Computed values

When Sr2ZrSnO6 (space group P4/mmm, #123) is calculated with rigid-ion Morse (force field), the volume of the unit cell (10 atoms) is 139.5 Å³. When Ru7Ir (space group P-6m2, #187) is calculated with MACE-MPA-0 (machine-learned potential), the volume of the unit cell is 111.4 Å³ and the number of formula units Z is 1.